Computed values

LuSF (R-3m) (at 300 K) was studied in DFT (r2SCAN), where its phonon frequency below which 50% of the heat is carried for a grain size of 100 nm equals 67 cm-1 and its phonon frequency below which 90% of the heat is carried for a grain size of 100 nm equals 135 cm-1. Al4Pd6Co4Sc5Sb (I-4) (double counting: fixed, bands: r2scan, kelvin: 600) was studied in r²SCAN+DMFT at 600 K with a fixed double counting, where its relative DMFT spectral weight of the magnetic ions at the poorer gap edge (taken as 0 for no gap or a gap set by a wide band) equals 0.00 %. iron vanadate-IV was studied in r²SCAN+U, where its 3d-projected electron count per Fe site in the occupied bands equals 5.6, its Fe 3d-band center vs. VBM (occupied states) equals -5.83 eV, its 3d-projected electron count per V site in the occupied bands equals 2.8, its V 3d-band center vs. VBM (occupied states) equals -3.68 eV, its 2p-projected electron count per O site in the occupied bands equals 4.9 and its O 2p-band center vs. VBM (occupied states) equals -2.85 eV. C28H28CuN14 (P-1) was studied in r²SCAN+rVV10, where its elastic stiffness constant C44 equals 4.9 GPa, its elastic stiffness constant C55 equals 10.3 GPa, its elastic stiffness constant C66 equals 7.9 GPa, its elastic stiffness constant C14 equals -0.4 GPa, its elastic stiffness constant C15 equals -2.2 GPa and its elastic stiffness constant C16 equals -1.9 GPa.